{"compound": "CrV3", "space_group": "Fm-3m", "method": "GGA-PBEsol", "unit cell volume (Z = 4) [Å³]": 198.4, "volume per atom [Å³]": 12.40}
{"compound": "La3Sn4", "space_group": "Cmcm", "method": "GGA-PBE", "unit cell volume (Z = 4) [Å³]": 880.6}